Simulation summary

cubic double perovskite Ba$_2$CaMoO$_6$, negative charge carriers (e⁻)
functional: HSE06 + spin-orbit coupling
Seebeck coefficient at 600 K (doping 1e+18 per cm³): -687 μV/K
Seebeck coefficient at 600 K (doping 1e+19 per cm³): -489 μV/K
Seebeck coefficient at 600 K (doping 1e+20 per cm³): -294 μV/K
Seebeck coefficient at 600 K (doping 1e+21 per cm³): -122 μV/K

NaCrF$_4$ (space group #14)
functional: r²SCAN+U and HSE06
highest polar longitudinal frequency: 673 cm-1

Al0.375Ga0.625P0.4375Sb0.5625/In0.8125Al0.0625Ga0.125As0.375P0.625 on InP(001)
functional: HSE06 + spin-orbit coupling
hole barrier from the first layer into the second: 0.481 eV
calculated first layer's gap: 1.249 eV
calculated second layer's gap: 1.128 eV

Y11Ir4Zn9 (space group Cmmm)
functional: r2SCAN
resistivity times mean free path along worst axis: 57.6 ×10⁻¹⁶ Ω m²

YRhPtZn (space group #216)
functional: r2SCAN
states at Fermi level with spin-orbit coupling: 0.44 per eV per atom
cohesive energy with spin-orbit coupling: 4.74 eV/atom

K$_3$Mn$_2$SnBr$_9$ (space group #164)
functional: r²SCAN+U+rVV10 shifted to the HSE06 gap
refractive index at long wavelengths: 1.94
electronic permittivity: 3.78
refractive index at 589 nm: 2.04
birefringence at long wavelengths: 0.027
birefringence at 589 nm: 0.030
Abbe number: 13

pyrochlore La$_2$Zr$_2$O$_7$(110) on rhombohedral Ca$_2$AsI(0001)
functional: r²SCAN+rVV10 with HSE06 band edges
valence offset (film less substrate): -1.48 eV
conduction offset (film less substrate): 1.97 eV

Ba$_2$PdGa$_2$ (space group #12)
functional: r2SCAN
energy of formation: -0.54 eV per atom

NaCeO2 (space group I41/amd)
functional: r²SCAN+U
quadrupole coupling size (O): 1.12 MHz
highest NQR line (O): 0.309 MHz

BiSc$_2$Se$_5$ (space group #12)
functional: r²SCAN+rVV10
density: 5.66 g/cm³
energy above competing phases: 77 meV/atom
cohesive energy: 4.36 eV/atom

RbNa$_2$Sn$_2$Br$_7$ (space group #44)
functional: r²SCAN+rVV10
energy above hull: 49 meV/atom
cohesive energy: 3.03 eV/atom
density: 3.92 g/cm³
formation energy with spin-orbit coupling: -1.318 eV/atom

Cs$_2$K$_3$TlI$_6$ (space group #12)
functional: r²SCAN+rVV10
mean Bader charge (Cs): 0.80 e
mean Bader charge (K): 0.83 e
mean Bader charge (Tl): 0.62 e
mean Bader charge (I): -0.79 e

benitoite-type BaSi$_4$O$_9$, XPS O 1s signal
functional: HSE06
binding energy from the valence band top: 528.10 eV

SrSn(PO$_4$)$_2$ (space group #15), (20$\bar{1}$) surface, half a plane of Sr termination above O
functional: r2SCAN
surface energy: 0.92 J/m²

TiTaNb$_6$ (space group #38)
functional: r2SCAN
mean Bader basin volume (Ti): 11.9 Å³
mean Bader basin volume (Ta): 20.0 Å³
mean Bader basin volume (Nb): 18.6 Å³

FeTi$_3$S$_6$ (space group #148)
functional: r2SCAN
Curie temperature: 330 K
mean field temperature: 407 K
Curie Weiss temperature: 407 K
magnon bandwidth: 148 meV

Sr6Nb2O11 (space group P1)
functional: r2SCAN
gap slope with pressure: 14.7 meV/GPa
calculated gap slope with log volume: -1.45 eV
calculated least direct gap slope with log volume: -1.53 eV
hydrostatic bulk modulus: 98.3 GPa

CaAl$_2$SiO$_6$ (space group #9), P incorporated on the Si sublattice, growth conditions giving the lowest defect formation energy
functional: r²SCAN with HSE06 band edges
formation energy with Fermi level in mid gap: 0.99 eV

Cu$_4$CrTe$_4$ (space group #121)
functional: r2SCAN
site moments (Cr): 3.35 μB
site moments (Te): -0.10 μB

Na$_3$Ba$_4$Mg (space group #123)
functional: r2SCAN
cohesive energy: 1.65 eV/atom
density: 2.67 g/cm³

MgMnTeO6 (space group P-31c)
functional: HSE06
calculated least direct gap: 4.28 eV
calculated band gap with spin-orbit coupling: 4.25 eV
density: 5.21 g/cm³
energy above competing phases: -23 meV/atom

ordered Mg$_{0.5}$Hg$_{0.5}$S (space group #160), at 1 gigapascals
functional: WC
volume: 23.7 Å³ per atom

Pr$_2$Mn$_3$Cu$_9$As$_7$ (space group #174)
functional: r2SCAN
sunlight absorbed by an opaque piece: 49 %
daylight through a 10 nm film: 20 %
width of hyperbolic range: 0.00 eV
mean interband ε2 from 800 to 2500 nm: 18

LiBeSb (space group #186)
functional: HSE06 with spin-orbit coupling where it matters
mean electron mass: 0.40 electron masses

BaAu$_3$Ga (space group #107)
functional: r2SCAN
remark: metallic, and in good metals electrons carry most of the heat
bulk over shear modulus: 5.00
longitudinal sound speed: 2.81 km/s
transverse sound speed: 1.12 km/s
mean sound speed: 1.27 km/s
Debye temperature: 131 K
minimum lattice thermal conductivity: 0.34 W/(m K)

TaRuIrAl (space group #47)
functional: MACE-MPA-0 (machine-learned potential)
bulk modulus: 280 GPa

K$_4$Au$_2$PBi (space group #38), uniaxial [100] strain of -2%
functional: LAK
remark: doubtful
hole mass (harmonic mean over directions): 1.287 m_e

SrBiIn$_2$O$_6$ (space group #146)
functional: HSE06
calculated least direct gap: 1.31 eV
calculated band gap with spin-orbit coupling: 0.95 eV

non-crystalline SiAlTiNaO$_x$ (Si:Al:Ti:Na = 36:31:17:16)
functional: r²SCAN with HSE06's shift
remark: a learned potential made the glass
calculated Tauc gap: 4.735 eV
refractive index at 633 nm: 1.638

quartz (silica) (space group #154), complex formed by Al incorporated on the Si sublattice and Al incorporated on the Si sublattice
functional: PBE0
transition level above valence band (-1/-2): 3.78 eV

ThSi2-type yttrium disilicide (space group #141), Ag incorporated on the Si sublattice, Ag doping level: 25%
functional: r2SCAN
density of states within about 0.4 eV of the Fermi level: 0.327 states/eV per atom

MoO3 (space group Cmcm), electrons
functional: r²SCAN + spin-orbit coupling
remark: The undoped crystal's own electrons and holes change the coefficient by 10 μV/K or more up to 10¹⁹ per cm³ at 600 K and up to 10²⁰ at 900 K, and the second set's often at heavier doping and lower temperature too. Those values hang on the gap, and on giving electrons and holes the same relaxation time. r2SCAN usually makes a gap too narrow. HSE06 gives these bands a gap of 1.10 eV
Seebeck coefficient at 900 K (doping 1e+18 per cm³): -175 μV/K
Seebeck coefficient at 900 K (doping 1e+19 per cm³): -189 μV/K
Seebeck coefficient at 900 K (doping 1e+20 per cm³): -186 μV/K
Seebeck coefficient at 900 K (doping 1e+21 per cm³): -53 μV/K